1. NbPtAu (Cmcm, #63): DFT (r2SCAN) free-carrier plasma frequency 4.81 eV, root mean square (RMS) electron velocity on the Fermi surface 4.88 ×10⁵ m/s, ρ$_{0λ}$ product 11.2 ×10⁻¹⁶ Ω m², plasma frequency along the direction where it is lowest 2.64 eV, largest principal plasma frequency 6.74 eV, ρλ along the most favorable axis 6.34 ×10⁻¹⁶ Ω m²